We ran rVV10 on HfWSe2Te2 [P3m1] and found that its unit cell volume is 156.7 Å³ and its number of atoms in the cell is 6. We ran r2SCAN+U on triclinic WO3 [P-1] and found that its unit cell volume is 426.6 Å³, its number of formula units Z is 8 and its volume per atom is 13.33 Å³. We ran r2SCAN meta-GGA on Ti4GaC3 MAX phase and found that its unit cell volume (Z = 2) is 190.4 Å³. When NiAuAg2 [R3m] is calculated with HSE06 hybrid DFT, the unit cell volume (hexagonal axes, Z = 3) is 195.7 Å³ and the volume per atom is 16.31 Å³. When TaNb5 [Cmmm] is calculated with PET-OMat-S (machine-learned potential), the unit cell volume (12 atoms) is 219.6 Å³. When PtCd4 [P4/nbm] is calculated with DFT (PBEsol), the unit cell volume is 208.7 Å³ and the number of atoms in the cell is 10. We ran r2SCAN meta-GGA on ZnPbP14 [Pnma] and found that its unit cell volume is 1371 Å³, its number of atoms in the cell is 64 and its volume per atom is 21.42 Å³. When Sb2As2S5I2 [C2] is calculated with r2SCAN+rVV10, the unit cell volume (Z = 2) is 621.9 Å³. When CsC6(N3) [Cmcm] is calculated with r2SCAN+rVV10, the unit cell volume (40 atoms) is 572.0 Å³ and the volume per atom is 14.30 Å³. When Ir [P63/mmc] is calculated with DFT (PBEsol), the unit cell volume is 56.24 Å³ and the number of atoms in the cell is 4. We ran DFT (PBE) on Si2P2O [Cmc21] and found that its unit cell volume is 379.4 Å³, its number of formula units Z is 4 and its volume per atom is 18.97 Å³. When NaZnSiO2(BO3) [I4] is calculated with r2SCAN meta-GGA, the unit cell volume (72 atoms) is 964.1 Å³.